First-principles data

Mn2TaSe6 [C2/m] was studied in r2SCAN+rVV10, where its total spin moment equals 6.83 μB/formula unit.
Ca2MoO6Sc [P2_1/c, No. 14] was studied in r2SCAN+U, where its total spin moment equals 1.0 μB/formula unit.
Fe4Ge8HoO28Y3 [P1, No. 1] was studied in PBEsol (remark: 4f moments left out), where its total spin moment equals 0.00 μB/formula unit.
Within HSE06, Al2InN4Ti [Pm, No. 6] (remark: another spin order may be lower) is found to have a total spin moment of 0.89 μB/formula unit.
Within r2SCAN, Ba2LuO6Pa [Fm-3m, No. 225] is found to have a total spin moment of 0.00 μB/formula unit.
Within PBE, Zr3FeB4 [Pmmm] is found to have a total spin moment of 0.4 μB/formula unit.
Cs2O4Os [Pnma, No. 62] was studied in r2SCAN, where its total spin moment equals 0.00 μB/formula unit.
Tb2GaTe [Cmcm] was studied in r2SCAN (remark: 4f moments left out), where its total spin moment equals 0.00 μB/formula unit.